Simulation summary

At the DFT-r2SCAN level, Mo2AlC (P-6m2) shows a formation energy from the elements of -0.1 eV per atom.
At the r2SCAN+rVV10 level, a Zn2SnO4(010) [spinel (110)]/MgO(100) junction shows a separation work of 1.37 J/m2, a shortest distance across the interface of 2.03 Å and an interface dipole Δ of 1.43 eV.
According to DFT-r2SCAN, K3Tl3SnO8 (R-3m) has a convex hull distance ΔE_hull of 1 meV atom⁻¹, a cohesive energy of 3.64 eV per atom, a crystal density of 6.62 g/cm^3 and an energy of formation including the spin-orbit interaction of -1.303 eV per atom.
According to DFT-r2SCAN, La6Ir2In (C2/m) has a g(EF) of 0.72 per eV per atom.